Computed values

Within DFT (r2SCAN), CaTi2SnO6 (space group Pmc2_1) is found to have a cell volume (20 atoms) of 238.8 Å³ and a volume per atom of 11.94 Å³.
Within AM05, BaMgAg2In (space group I-4m2) is found to have a unit cell volume (Z = 2) of 258.5 Å³ and a volume per atom of 25.85 Å³.
TbCo2B2 (space group I4/mmm) was studied in DFT (PBE), where its volume of the conventional unit cell equals 119.5 Å³ and its number of formula units Z equals 2.
Within DFT (r2SCAN), Cd3ZnP8 (space group P2_1) is found to have a unit cell volume (24 atoms) of 537.4 Å³.
BaZnP2O7 (space group P-1) was studied in RPBE, where its unit cell volume (22 atoms) equals 333.7 Å³.
Within DFT-LDA, WSeTe (space group R3m) is found to have a unit cell volume (hexagonal axes) of 194.6 Å³ and a number of atoms in the cell of 9.
CsCl-type SiRu (space group Pm-3m) was studied in AM05+SOC, where its unit cell volume (2 atoms) equals 24.53 Å³ and its volume per atom equals 12.26 Å³.
NdAlGe (space group I41md) was studied in r2SCAN0, where its cell volume V (12 atoms) equals 264.2 Å³.
Within DFT (PBEsol), LiPtIn2 (space group Fm-3m) is found to have a unit cell volume of 276.1 Å³ and a number of atoms in the cell of 16.
Na3BiO4 (space group P2/c) was studied in DFT (r2SCAN), where its volume of the conventional unit cell (Z = 2) equals 206.7 Å³.
Cd5ZnO6 (space group P2/m) was studied in PET-OMat-S (machine-learned potential), where its unit-cell volume equals 157.2 Å³ and its number of atoms in the cell equals 12.
Sc2GaAl2N5 (space group R-3m) was studied in DFT (r2SCAN), where its unit cell volume (hexagonal axes) equals 291.9 Å³ and its number of formula units Z equals 3.